Simulation summary

formula & symmetry & functional & remark & optical absorption edge at 1 μm⁻¹ (direct transitions only) [eV] & theoretical energy difference ΔE (absorption onset minus band gap) [eV] & optical absorption edge at 10 μm⁻¹ (direct transitions only) [eV] & α_direct at λ = 589 nm [per μm] & η_max of an ideal 0.5 μm thick solar cell (direct transitions only) [%] \\
\hline
Rb2Cd2InCl7 (rubidium cadmium indium chloride) & I4/mmm & r2SCAN+rVV10 shifted to the HSE06 gap & - & 4.51 & 0.95 & 5.32 & 0.00 & 0.0 \\
lithium iron nitride & Ibam & r2SCAN shifted to the HSE06 gap & - & 3.42 & 0.29 & 3.51 & 0.00 & 1.5 \\
NaCaLaCl6 (sodium calcium lanthanum chloride) & P-31c & r2SCAN+rVV10 shifted to the HSE06 gap & - & 6.42 & 0.26 & 6.93 & 0.00 & 0.0 \\
Ca2Mn3O8 (calcium manganese oxide) & C2/m & r2SCAN+U shifted to the HSE06 gap & - & 3.78 & 0.44 & 4.12 & 0.00 & 0.7 \\
NiCoV4O12 (nickel cobalt vanadium oxide) & P1 & r2SCAN+U shifted to the HSE06 gap & - & 3.31 & 0.11 & 3.83 & 0.00 & 2.2 \\
C6H5ClN6 & Pc & r2SCAN+rVV10 shifted to the HSE06 gap & - & 4.38 & 0.28 & 4.41 & 0.00 & 0.0 \\
Cs2 I5 Pa1 S1 & I4mm & r2SCAN+rVV10 shifted to the HSE06 gap & - & 3.11 & 0.22 & 3.37 & 0.00 & 3.3 \\
C6H3ONCl4 & P-1 & r2SCAN+rVV10 shifted to the HSE06 gap & - & 3.35 & 0.20 & 3.36 & 0.00 & 1.8 \\
monoclinic LiErO2 & - & r2SCAN shifted to the HSE06 gap & 4f levels left out & 5.97 & 0.17 & 6.84 & 0.00 & 0.0 \\
BaGaF5 (barium gallium fluoride) & P2_1 & r2SCAN shifted to the HSE06 gap & - & 8.57 & 0.17 & 9.35 & 0.00 & 0.0 \\
Ga1 Ni2 O6 Sb1 & R3 & r2SCAN+U shifted to the HSE06 gap & - & 3.79 & 0.65 & 4.82 & 0.00 & 1.1 \\
RbPbScF6 (rubidium lead scandium fluoride) & Imma & r2SCAN shifted to the HSE06 gap with spin–orbit coupling & - & 5.44 & 0.28 & 5.71 & 0.00 & 0.0 \\
O7 Si2 Ti1 Y1 & C2 & r2SCAN+U shifted to the HSE06 gap & - & 3.34 & 0.07 & 6.15 & 0.00 & 0.9 \\
C2 F3 Li1 N4 Pr2 & C2/c & r2SCAN shifted to the HSE06 gap & 4f levels left out & 5.47 & 0.51 & 5.74 & 0.00 & 0.0 \\
InSnF7 (indium tin fluoride) & P2_1/c & r2SCAN shifted to the HSE06 gap & - & 5.90 & 0.19 & 6.95 & 0.00 & 0.0 \\
As1 Cd1 In1 O5 & C2/c & r2SCAN shifted to the HSE06 gap & - & 3.53 & 0.36 & 5.12 & 0.00 & 1.0 \\